Simulation summary

Compound	Symmetry	Method	Remark	Result
rhombohedral ZnIn$_4$SeS$_4$	R3m	r2SCAN+rVV10	or more	hole mass in the heaviest direction 50 mₑ
cubic Ca$_3$BiBr$_3$	Pm$\bar{3}$m	r2SCAN+rVV10	-	hole mass in the heaviest direction 0.47 mₑ; holes' distance to the next band at their edge 0.00 eV; electrons' least distance to the next band, among the states near their edge 0.00 eV; holes' least distance to the next band, among the states near their edge 0.00 eV; greatest mass of either carrier in any direction 0.53 mₑ; greater of the two carriers' density-of-states masses 1.28 mₑ
TlRa2TaO6	Fm-3m	r2SCAN	-	hole mass in the heaviest direction 0.87 mₑ; holes' distance to the next band at their edge 0.34 eV; electrons' least distance to the next band, among the states near their edge 2.15 eV; holes' least distance to the next band, among the states near their edge 0.00 eV; distance from the electrons' edge to the other spin's 0.00 eV; distance from the holes' edge to the other spin's 0.00 eV
rhombohedral BaSn$_2$I$_6$	R$\bar{3}$m	r2SCAN+rVV10	or more	hole mass in the heaviest direction 50 mₑ
orthorhombic RbBi$_2$F$_7$	Cmm2	r2SCAN	-	hole mass in the heaviest direction 3.42 mₑ; holes' distance to the next band at their edge 0.54 eV; electrons' least distance to the next band, among the states near their edge 1.55 eV; holes' least distance to the next band, among the states near their edge 0.20 eV; mean mass of the heavier carrier 1.81 mₑ; ratio of the heavier carrier's mean mass to the lighter one's 2.14
tetragonal TlAsO$_4$	I$\bar{4}$	r2SCAN	-	hole mass in the heaviest direction 3.87 mₑ; holes' distance to the next band at their edge 0.26 eV; least vertical distance from the electrons' band to the next, near its edge 5.00 eV; holes' least distance to the next band, among the states near their edge 0.21 eV
monoclinic Mg$_4$ScPS$_4$	Pm	r2SCAN	-	hole mass in the heaviest direction 12.77 mₑ; density-of-states mass of the holes 0.79 mₑ; holes' distance to the next band at their edge 0.11 eV; holes' least distance to the next band, among the states near their edge 0.11 eV; distance from the holes' edge to the other spin's 0.00 eV
monoclinic Li$_2$BiO$_2$(OH)	P2$_1$/m	r2SCAN+D4	or more	hole mass in the heaviest direction 50 mₑ